Simulation summary

CdAg3 (P-6m2, No. 187) was studied in MS-PBEl, where its unit cell volume equals 72.02 Å³ and its number of formula units Z equals 1.

Y2GaInN4 (R3m, No. 160) was studied in PBEsol, where its unit cell volume (hexagonal axes) equals 303.5 Å³ and its number of atoms in the cell equals 24.

CaAlAsO (P6_3mc, No. 186) was studied in LDA, where its volume of the conventional unit cell (8 atoms) equals 142.3 Å³.

Within r2SCAN, Sc2CuGa2 (P4/mbm, No. 127) is found to have a conventional cell volume (10 atoms) of 177.4 Å³.

Within PET-OMat-S (machine-learned potential), full-Heusler MnFe2Si is found to have a volume of the conventional unit cell of 173.7 Å³ and a number of atoms in the cell of 16.

In3N2As (P3m1) was studied in PBEsol, where its conventional cell volume equals 114.4 Å³ and its number of atoms in the cell equals 6.

Within r2SCAN, LaPt2Sn2 (P2_1/m, No. 11) is found to have a unit cell volume (10 atoms) of 227.9 Å³.

Within r2SCAN+SOC, TaWNb2Si4Sb4 (I4mm, No. 107) is found to have a volume of the conventional unit cell of 432.7 Å³, a number of atoms in the cell of 24 and a volume per atom of 18.03 Å³.

Within r2SCAN, Ti8N7 (Fmmm, No. 69) is found to have a unit cell volume of 604.2 Å³ and a number of formula units Z of 4.

CsRbPdBr3Cl3 (C2, No. 5) was studied in r2SCAN, where its conventional cell volume equals 560.9 Å³, its number of formula units Z equals 2 and its volume per atom equals 31.16 Å³.

Within r2SCAN, Ti2NiAl3 (P6_3/mmc, No. 194) is found to have a unit cell volume of 177.8 Å³ and a number of formula units Z of 2.

Within r2SCAN+rVV10, NiCoTe3 (R-3m, No. 166) is found to have a volume of the unit cell (hexagonal axes) of 678.3 Å³ and a number of formula units Z of 6.